First-principles data

Task: estimate the r²SCAN+rVV10 result for C₂₀H₁₈N₂O₂S₂ (P-1, triclinic).
Answer: electron mass (at 10° from a) 4.0 m_e, electron mass (at 12° from the normal to the ab plane) 8.3 m_e and electron mass (at 9° from the normal to the ac plane) 24 m_e